Calculated properties

formula; symmetry; case; method; CBM depth below vacuum [eV]
sulvanite Cu3NbSe4; P-43m; (110) surface, ending in half a plane of Cu2Se2 over CuNbSe2, from the bulk band edges; HSE; 3.09
RbF·H2O; Pnma; (011) surface, ending in H over O, H and Rb, from the bulk band edges; r²SCAN; -0.13